Calculations on La<sub>4</sub>Mg<sub>4</sub>N<sub>4</sub>O<sub>3</sub>S [Cm, monoclinic] ((001) biaxial strain, ε = +3%) with HSE yield a distance from O to its farthest first-shell neighbor of 2.379 angstrom and a (001) out-of-plane strain of -4.150 %.